DFT-PBEsol run on BiVNbTi [I4/mmm, no. 139], +1% biaxial strain in (100), no Poisson relaxation finished: wavenumber of the lowest-lying optical phonon at the Brillouin zone centre (negative if imaginary) = 69.97 1/cm
PET-OMAD-S (machine-learned potential) run on stannite SnZnCu2Se4 finished: wavenumber of the lowest-lying optical phonon at the Brillouin zone centre (negative if imaginary) = 58.90 1/cm
DFT-PBEsol run on C40 TaSi2, external pressure of 10 GPa finished: wavenumber of the lowest-lying optical phonon at the Brillouin zone centre (negative if imaginary) = 109.4 1/cm
DFT-r2SCAN run on NaO [P-62m] finished: wavenumber of the lowest-lying optical phonon at the Brillouin zone centre (negative if imaginary) = 162.8 1/cm, lattice thermal conductivity at 300 K, averaged over x, y and z = 4.878 W m⁻¹ K⁻¹, phonon thermal conductivity κ_ph in the plane normal to c at 300 K = 4.910 W m⁻¹ K⁻¹, c-axis lattice thermal conductivity at 300 K = 4.815 W m⁻¹ K⁻¹, direction-averaged lattice contribution to the thermal conductivity at 300 K with every element isotopically pure = 4.879 W m⁻¹ K⁻¹